First-principles data

monoclinic ordered LaGa₀.₅Al₀.₅O₃ [C2/m, No. 12], holes / r2SCAN + spin-orbit coupling / S at carrier concentration 1e+18 cm⁻³ and T = 600 K 830 μV K⁻¹ / S at carrier concentration 1e+19 cm⁻³ and T = 600 K 632 μV K⁻¹ / S at carrier concentration 1e+20 cm⁻³ and T = 600 K 434 μV K⁻¹ / S at carrier concentration 1e+21 cm⁻³ and T = 600 K 241 μV K⁻¹
tetragonal RbNaSe [P4/nmm, No. 129] / GGA-PBEsol / CBM effective mass 0.23 m_e
orthorhombic lanthanum dicyanamide [Cmcm, No. 63] / r2SCAN meta-GGA / La-projected mean phonon frequency 124 cm⁻¹ / C-projected mean phonon frequency 843 cm⁻¹ / N-projected mean phonon frequency 583 cm⁻¹
rhombohedral ordered Cs₀.₅Li₀.₅HgBr₃ [R-3, No. 148] / HSE06 hybrid DFT / computed smallest direct band-gap energy Eg,dir 3.21 eV / computed energy gap including spin-orbit interaction 3.05 eV / computed lowest direct energy gap with spin–orbit effects 3.06 eV
tetragonal SrAg₂Sn₂ [I4/mmm, No. 139], neutral Ag monovacancy (VAg), Ag-rich growth conditions / r2SCAN meta-GGA / formation energy before relaxation 0.84 eV / net moment change 0.0 μ_B
R3m InSe(0001) on Pnma GeS(001) / r2SCAN+rVV10 / work of separation 0.20 J/m^2 / shortest interatomic distance across the interface 3.31 Å / interface dipole 0.00 eV
orthorhombic HoMnGe [Pnma, No. 62] / r2SCAN meta-GGA / CIELAB lightness L* 72 / color coordinate a* -2 / b* value -3 / CIELAB chroma 3
cubic perovskite potassium metatantalate / vdW-DF2 / elastic stiffness constant C33 385 GPa / elastic stiffness constant C44 96.0 GPa / elastic stiffness constant C66 96.0 GPa; vs measured: C44 109 GPa (cubic, single crystal, 298 K)